Compound  Symmetry  Method  Remark  Calculated band gap [eV]
Li2SmGdF8  I-4  HSE06  4f levels left out  10.0